Simulation summary

## tetragonal Ba9In4H in I4/m, No. 87
r2SCAN results
bulk modulus K: 19 GPa

## orthorhombic Sc3NiCu2 in Cmmm, No. 65
r2SCAN results
bandwidth of hyperbolic dispersion: 0.00 eV
mean imaginary part of the interband dielectric function from 800 to 2500 nm: 22